Simulation summary

Within PBEsol, at 300 K with vibrations, on the crystal relaxed again in that, lithium fluoride is found to have a volume of the conventional unit cell (8 atoms) of 67.36 Å³. tetragonal AgInSn₂ [No. 123] was studied in PBEsol, where its volume of the conventional unit cell (4 atoms) equals 94.28 Å³. trigonal CrHf₂N₃ [No. 164] was studied in PBE, where its volume of the conventional unit cell equals 64.07 Å³ and its number of atoms in the cell equals 6. Within r2SCAN, hexagonal LaN₃Zr₂ [No. 194] is found to have a volume of the conventional unit cell (Z = 4) of 328.6 Å³ and a volume per atom of 13.69 Å³. orthorhombic F₇K₂V [No. 59] was studied in r2SCAN+rVV10, where its volume of the conventional unit cell (Z = 2) equals 293.6 Å³. rhombohedral Al₆C₃N₂ [No. 166] was studied in PBE, where its volume of the conventional unit cell (hexagonal axes, Z = 3) equals 376.9 Å³. Within r2SCAN, orthorhombic Ge₃Rh₅ [No. 55] is found to have a volume of the conventional unit cell of 226.9 Å³ and a number of atoms in the cell of 16. tetragonal AlInLi₂Se₄ [No. 82] was studied in r2SCAN, where its volume of the conventional unit cell (16 atoms) equals 395.6 Å³ and its volume per atom equals 24.72 Å³. Within PBEsol, orthorhombic CLi₂NP [No. 42] is found to have a volume of the conventional unit cell (Z = 4) of 356.8 Å³. NiCuSn2 [P3m1] was studied in PBEsol, where its volume of the conventional unit cell (12 atoms) equals 209.1 Å³. Within r2SCAN+rVV10, rhombohedral HgSe₁₈Sn₉ [No. 160] is found to have a volume of the conventional unit cell (hexagonal axes) of 2290 Å³, a number of formula units Z of 3 and a volume per atom of 27.26 Å³. Within HSE06, orthorhombic BaCaO₆Ti₂ [No. 25] is found to have a volume of the conventional unit cell of 121.9 Å³ and a number of atoms in the cell of 10. Within r2SCAN, triclinic Ba₂O₁₈Ru₇ [No. 2] is found to have a volume of the conventional unit cell of 326.4 Å³, a number of atoms in the cell of 27 and a volume per atom of 12.09 Å³. Within BEEF-vdW, zinc-blende GeSi is found to have a volume of the conventional unit cell (8 atoms) of 176.4 Å³. Within PBE+D3, hexagonal AsClHg₃S₄ [No. 186] is found to have a volume of the conventional unit cell (Z = 2) of 432.9 Å³. BiRhRuO6 [Cc] was studied in r2SCAN+rVV10, where its volume of the conventional unit cell (Z = 4) equals 414.4 Å³.